Computed values

NbMo2SiC4 (P3m1) | DFT-PBEsol | DOS within ~0.4 eV of EF 0.473 states/eV per atom